First-principles data

r²SCAN run on Mg2PtBi [P4/mmm] finished: L* value = 91, a* (CIELAB colour) = -3, CIE b* = 9, CIELAB chroma C* = 9
r²SCAN run on Li₂Ag₆Al (100) surface [P4₂/mnm] finished: specific surface energy = 0.94 J/m²